When Nb4InAlC2 (space group P-6m2) is calculated with DFT (r2SCAN), the bulk resistivity at room temperature is 23 μΩ·cm.
When tetragonal BiTaO$_4$ (space group I4$_1$/a, tetragonal) is calculated with DFT (r2SCAN), the Fröhlich α (electrons) is 3.39, the electron polaron binding energy is 192 meV, the hole–LO-phonon Fröhlich coupling α$_h$ is 3.31 and the binding energy E$_{pol}$ of a hole polaron is 188 meV.